Simulation summary

crystal, symmetry, theory, cell volume V (Z = 2) [Å³], volume per atom [Å³]
ScTlS2, P63/mmc, DFT (r2SCAN), 185.6, 23.21
SrAuGe, Pmmm, DFT (r2SCAN), 151.4, 25.24